Q: What does r²SCAN give for AuBe10Cu4Ga5S20 (I-4)?
A: The magnetization M is 0.0 μ_B/atom.

Q: What does r²SCAN give for NiPd2Zn (I4/mmm)?
A: The magnetization M is 0.3 μ_B/atom.

Task: estimate the r2SCAN+U result for Rb3U3Ge2O13 (P-62c).
Answer: magnetization M 0.0 μ_B/atom

Task: estimate the r²SCAN result for NiSbS (Pmn21).
Answer: magnetization M 0.2 μ_B/atom

Q: What does PBEsol give for F6MoNi (R-3)?
A: The magnetization M is 0.0 μ_B/atom.

Task: estimate the r²SCAN result for CaMg15Si8 (F-43m).
Answer: magnetization M 0.0 μ_B/atom

Q: What does r²SCAN give for Rb6PbF12 (R-3)?
A: The magnetization M is 0.1 μ_B/atom.

Q: What does r²SCAN give for Co16Ge12MoNb15Si4 (I-43m)?
A: The magnetization M is 0.0 μ_B/atom.

Task: estimate the r2SCAN+rVV10 result for PuRb2Se6U (Fm-3m).
Answer: magnetization M 0.4 μ_B/atom

Q: What does r²SCAN give for B2BaLaO6 (C2/c)?
A: The magnetization M is 0.1 μ_B/atom.

Task: estimate the r2SCAN+rVV10 result for HfPt2S6 (P3m1).
Answer: magnetization M 0.0 μ_B/atom

Task: estimate the r2SCAN+rVV10 result for PuS6Tl3U2 (C2/m).
Answer: magnetization M 0.0 μ_B/atom

Q: What does r2SCAN+U give for F6RbVZn (Imma)?
A: The magnetization M is 0.0 μ_B/atom.

Task: estimate the r2SCAN+rVV10 result for HgS5Sr2U (Cmc21).
Answer: magnetization M 0.2 μ_B/atom

Task: estimate the r2SCAN+rVV10 result for PtSSi (Pmn21).
Answer: magnetization M 0.0 μ_B/atom

Q: What does HSE06 give for InS6Sc3 (R3)?
A: The magnetization M is 0.0 μ_B/atom.

Q: What does r2SCAN+U give for F5MoRa (P212121)?
A: The magnetization M is 0.0 μ_B/atom.

Task: estimate the PBEsol+SOC result for ordered MgMnSi0.75Ge0.25 (I4mm) (remark: not the ground state).
Answer: magnetization M 0.6 μ_B/atom

Q: What does r²SCAN give for Ni5P (C2/m)?
A: The magnetization M is 0.1 μ_B/atom.

Q: What does r2SCAN+U give for CrFe2O5 (C2/c)?
A: The magnetization M is 0.0 μ_B/atom.

Task: estimate the r²SCAN result for InIrTi6 (Pm-3).
Answer: magnetization M 0.0 μ_B/atom

Q: What does r2SCAN+U give for Cs2F6KNp (R-3m)?
A: The magnetization M is 0.4 μ_B/atom.

Task: estimate the r²SCAN result for C3Hf2N11Si8SmYb (P1) (remark: 4f moments left out).
Answer: magnetization M 0.0 μ_B/atom

Task: estimate the AM05 result for TiVZr2 (F-43m).
Answer: magnetization M 0.4 μ_B/atom

Q: What does r2SCAN+rVV10 give for C8H24Cl6N2Re (Fm-3m)?
A: The magnetization M is 0.1 μ_B/atom.

Q: What does r2SCAN+U give for FeLi2O6Te (P1)?
A: The magnetization M is 0.0 μ_B/atom.

Task: estimate the r²SCAN result for Ni2PdPt2Ru (I4mm).
Answer: magnetization M 0.3 μ_B/atom

Q: What does r2SCAN+rVV10 give for Ce2Cl2Si (R-3m)?
A: The magnetization M is 0.0 μ_B/atom.

Task: estimate the r²SCAN result for α-B6O.
Answer: magnetization M 0.0 μ_B/atom

Q: What does r²SCAN give for SrNiPt (P63/mmc)?
A: The magnetization M is 0.0 μ_B/atom.

Q: What does r²SCAN give for MnGa (P213) (on the lattice of MnSi)?
A: The magnetization M is 1.4 μ_B/atom.

Task: estimate the r2SCAN+rVV10 result for Mg (P4132).
Answer: magnetization M 0.0 μ_B/atom